Calculated properties

Q: What does AMSET without the carriers' screening of phonons (r2SCAN's bands fitted to HSE06's, with spin-orbit coupling) give for aluminium monoselenide (P63/mmc) (temperature: 600, bands: hse06, carriers: holes, doping: 19)?
A: The hole mobility at 600 K (AMSET) is 20 cm²/Vs, the AMSET hole mobility along the second-best axis at 600 K is 5 cm²/Vs, the relative contribution of polar optical phonons to hole scattering in the pure crystal at 600 K is 80 %, the inverse hole lifetime due to polar phonons in the impurity-free crystal at 600 K is 122.2 per ps, the AMSET carrier mobility at a p-type doping level of 10¹⁹ cm⁻³ and T = 600 K is 14 cm²/Vs and the p-type conductivity at p = 10¹⁹ cm⁻³ and 600 K (AMSET) is 22 S/cm.